compound	symmetry	theory	hole eff. mass (directional harmonic avg.) [mₑ]
Sn<sub>2</sub>HfTiO<sub>6</sub>	Amm2	revPBE	0.502